First-principles data

When CuZnFe2S4 in I-42m (double counting: fixed, bands: r2scan, kelvin: 600) is calculated with r²SCAN+DMFT at 600 K with a fixed double counting, paramagnetic, with an assumed rate for phonons, the electrical resistivity at 600 K from dynamical mean-field theory is 299 micro-ohm cm and the paramagnetic DMFT Seebeck coefficient at 600 K is 3 μV/K. When HfFeAl in Cmcm (double counting: fixed, bands: r2scan, kelvin: 600) is calculated with r²SCAN+DMFT at 600 K with a fixed double counting, paramagnetic, with an assumed rate for phonons, the electrical resistivity at 600 K from dynamical mean-field theory is 99 micro-ohm cm. When kagome Fe₃Sn₂ is calculated with r²SCAN+DMFT at 600 K with a fixed double counting, paramagnetic, with an assumed rate for phonons, the electrical resistivity at 600 K from dynamical mean-field theory is 191 micro-ohm cm.